First-principles data

1. (110)-oriented Nb2Ru3In surface [P4/mmm, #123], 9.0-Å-thick slab: hybrid DFT (HSE06) (remark: doubtful: it includes the strain energy of another functional's geometry) specific surface energy 1.82 J m⁻²
2. CoNi7Si8 [P-1], (1-10) surface, no spin: DFT (r2SCAN) specific surface energy 1.95 J m⁻²
3. Ca3NF3 [Pm-3m], (210) surface: r²SCAN+rVV10 specific surface energy 1.03 J m⁻²
4. (010)-oriented FeCo5Al6 surface [Cmmm, #65], top layer Co2Al2, then FeCoAl2: DFT (r2SCAN) specific surface energy 2.47 J m⁻²
5. (10-11)-oriented Ti2AlC MAX phase surface: DFT (r2SCAN) specific surface energy 2.26 J m⁻²
6. (101)-oriented YCuSb2 surface [P4/nmm, #129]: DFT (r2SCAN) specific surface energy 0.77 J m⁻²
7. (11-21)-oriented LaAu3Si2 surface [P6/mmm, #191]: DFT (r2SCAN) (remark: perhaps lowered by a distortion) specific surface energy 0.62 J m⁻²
8. (010)-oriented LiAl2Te3I surface [Cm, #8]: r²SCAN+rVV10 specific surface energy 0.50 J m⁻²
9. (001)-oriented Ba2P surface [Fd-3m, #227], 9.8-Å-thick slab: WC (remark: doubtful: it includes the strain energy of another functional's geometry) specific surface energy 0.47 J m⁻²
10. (10-11)-oriented CsK2 surface [P6_3/mmc, #194]: r²SCAN+rVV10 specific surface energy 0.13 J m⁻²
11. (211)-oriented LiErHg2 surface [Fm-3m, #225]: DFT (r2SCAN) (remark: perhaps lowered by a distortion) specific surface energy 0.99 J m⁻²
12. (101)-oriented Li2HgGeSe4 surface [I-42m, #121]: DFT (r2SCAN) specific surface energy 0.34 J m⁻²
13. (20-3)-oriented α-zirconium oxide phosphate surface: DFT (r2SCAN) specific surface energy 0.74 J m⁻²
14. (110)-oriented Na2GaAlO4 surface [I-4, #82]: DFT (r2SCAN) specific surface energy 1.44 J m⁻²
15. (110)-oriented half-Heusler VFeSb surface, top layer VFeSb, then VFeSb: DFT (r2SCAN) specific surface energy 1.48 J m⁻²
16. Co3Ga2Al2 [R-3m], (0001) surface, 6.4 Å film: SOGGA specific surface energy 1.70 J m⁻²
17. (11-20)-oriented Ga4AlAs4Sb surface [R3m, #160], 8.1-Å-thick slab: optPBE-vdW (remark: doubtful: it includes the strain energy of another functional's geometry) specific surface energy 0.63 J m⁻²
18. (100)-oriented Cs2PSe5 surface [P-1, #2]: r²SCAN+rVV10 specific surface energy 0.24 J m⁻²
19. (230)-oriented Mg2GaSbN4 surface [Pmn2_1, #31]: DFT (r2SCAN) specific surface energy 1.47 J m⁻²
20. (110)-oriented ZrAg2In surface [Fm-3m, #225], 4.7-Å-thick slab: PET-OMAD-S (machine-learned potential) specific surface energy 1.10 J m⁻²
21. (110)-oriented Cs5ReO6 surface [C2/m, #12]: r²SCAN+rVV10 specific surface energy 0.43 J m⁻²
22. (101)-oriented Ba2Cu2CoO2S2 surface [I4/mmm, #139], top layer a half-occupied layer of O, then Ba: DFT (r2SCAN) specific surface energy 0.85 J m⁻²
23. InGa3O6 [Cm], (40-1) surface: DFT (r2SCAN) (remark: may be polar) specific surface energy 1.03 J m⁻²
24. Mg2Pd5Te [Pbam], (041) surface: DFT (r2SCAN) specific surface energy 0.97 J m⁻²